First-principles data

Task: estimate the GGA-PBE result for CeTiS2 (P-3m1).
Answer: volume of the conventional unit cell (4 atoms) 75.64 Å³

Q: What does PET-MAD-S 1.6 (machine-learned potential) give for RhGe (Pm-3m, #221)?
A: The volume of the conventional unit cell is 28.18 Å³ and the number of formula units Z is 1.

Q: What does r²SCAN+rVV10 give for RbCu2I2Br (Cmcm, #63)?
A: The volume of the conventional unit cell is 761.5 Å³, the number of atoms in the cell is 24 and the volume per atom is 31.73 Å³.

Task: estimate the r²SCAN+rVV10 result for KNaLi2Mg2Si2S8 (Pca2_1, #29).
Answer: volume of the conventional unit cell 1372 Å³ and number of formula units Z 4

Task: estimate the GGA-PBEsol result for VSe (P-6m2, #187).
Answer: volume of the conventional unit cell 29.98 Å³ and number of formula units Z 1

Task: estimate the r²SCAN+rVV10 result for CdBe4Te5 (I-4m2, #119).
Answer: volume of the conventional unit cell (Z = 6) 1475 Å³

Q: What does SevenNet-l3i5 (machine-learned potential) give for Pb2STe (P4/mmm, #123)?
A: The volume of the conventional unit cell is 126.1 Å³ and the number of formula units Z is 1.

Task: estimate the GGA-PBE result for CoMnB2 (Amm2, #38).
Answer: volume of the conventional unit cell (Z = 2) 64.51 Å³

Task: estimate the MACE-MPA-0 (machine-learned potential) result for PtAg (P-6m2, #187).
Answer: volume of the conventional unit cell (Z = 1) 32.93 Å³

Task: estimate the GGA-PBE result for Fe3F10 (P-1).
Answer: volume of the conventional unit cell (13 atoms) 189.7 Å³ and volume per atom 14.59 Å³

Task: estimate the GGA-PBE result for TiO2 (P6222).
Answer: volume of the conventional unit cell (9 atoms) 181.8 Å³

Q: What does r²SCAN+rVV10 give for ordered ZnAs0.5P0.5 (P2_12_12_1, #19)?
A: The volume of the conventional unit cell (16 atoms) is 288.8 Å³ and the volume per atom is 18.05 Å³.

Q: What does r2SCAN meta-GGA give for NaSr2Pd (C2/m)?
A: The volume of the conventional unit cell (16 atoms) is 596.3 Å³.

Task: estimate the GGA-PBEsol result for Ni9Ge (P4/mmm).
Answer: volume of the conventional unit cell 107.4 Å³ and number of atoms in the cell 10

Q: What does GGA-PBEsol give for FeCo2Ni5 (Cmmm, #65)?
A: The volume of the conventional unit cell (16 atoms) is 167.8 Å³.

Q: What does DFT-LDA give for Ga3As2Sb (I-4m2, #119)?
A: The volume of the conventional unit cell (Z = 2) is 288.2 Å³.

Q: What does GGA-PBE give for InSbPAs (Pmm2, #25)?
A: The volume of the conventional unit cell (Z = 1) is 98.51 Å³.

Task: estimate the GGA-PBEsol result for Cs2Rb2KNa3S4 (Fmm2).
Answer: volume of the conventional unit cell 1429 Å³, number of formula units Z 4 and volume per atom 29.77 Å³

Task: estimate the r²SCAN+D3(BJ) result for Mg4GaPb (P4/mmm, #123).
Answer: volume of the conventional unit cell 143.2 Å³ and number of formula units Z 1

Q: What does HSE06 hybrid DFT give for Sc3Pt2 (P-3m1, #164)?
A: The volume of the conventional unit cell (5 atoms) is 101.6 Å³.

Q: What does PET-OMat-S (machine-learned potential) give for Zr3Ru2Si4 (C2/m, #12)?
A: The volume of the conventional unit cell (Z = 2) is 298.0 Å³.

Task: estimate the PET-OMat-S (machine-learned potential) result for Ba3Zn2As4 (C2/m, #12).
Answer: volume of the conventional unit cell 520.3 Å³ and number of formula units Z 2

Task: estimate the r2SCAN meta-GGA result for Lu3Hf2Bi3 (P6_3/mcm, #193).
Answer: volume of the conventional unit cell (16 atoms) 401.4 Å³

Q: What does B3LYP give for Dy2Ti2O7 (C2/m, #12)?
A: The volume of the conventional unit cell is 331.3 Å³, the number of formula units Z is 2 and the volume per atom is 15.06 Å³.